Computed values

Formula  Space group  System  Theory  Result
Mg2Pt4Si  I4/mmm  -  r²SCAN  density 13.08 g/cm^3; formation energy with respect to competing phases 43 meV/atom; cohesive energy per atom 5.21 eV per atom; density of states at the Fermi level 0.26 per eV per atom
Mn2O3  Fdd2  double counting: following, kelvin: 600  PBEsol+DMFT at 600 K  relative DMFT spectral weight of the magnetic ions at the poorer gap edge (taken as 0 for no gap or a gap set by a wide band) 66 %